Crystal	Space group	Case	Functional	Remark	Result
C₁₂H₁₅Cl₂NO₄	P1̄	-	r2SCAN+rVV10	-	computed band gap 3.95 eV
cesium hexafluoroosmate(V)	R3̄	under uniaxial strain of +3% in the [11̄00] direction	PBEsol	-	lowest optical phonon at the zone centre (negative if imaginary) 36.89 cm⁻¹
intermetallic YAg₄Al₂	I4/mmm	-	r2SCAN	-	density 7.46 g/cm³; energy above competing phases 39 meV/atom; cohesive energy 3.51 eV/atom; states at Fermi level 0.38 per eV per atom
tantalum iron boride TaFeB₃	Cmcm	-	r2SCAN+DMFT at 600 K with a fixed double counting, paramagnetic, with an assumed rate for phonons	with mostly assumed scattering	resistivity at 600 K by DMFT 76 μΩ cm
intermetallic Zr₆CoSn₂	P6̄2m	-	r2SCAN	-	electrons per atom (filled shells, Sn 5p) 3.0; band centre from the Fermi level (filled shells, Sn 5p) -2.66 eV
Zn2VO4	Imma	-	GW (G₀W₀@r2SCAN)	-	computed band gap 1.65 eV
silver bismuth chromium oxide AgBiCr₄O₁₄	I4	electrons	HSE06+SOC	The electrons are so heavy that they may hop rather than move in bands, which the calculation assumes	highest power factor over relaxation time (300 K) 5.1 ×10¹⁰ W/(m K² s); highest power factor over relaxation time (600 K) 6.0 ×10¹⁰ W/(m K² s); highest power factor over relaxation time (900 K) 6.6 ×10¹⁰ W/(m K² s)
Cs2CuVCl6	P-3m1	-	r2SCAN+SOC	-	orbital moments (spins along c, V) -0.022 μB; orbital moments (spins along a, Cu) 0.049 μB; orbital moments (spins along a, V) -0.038 μB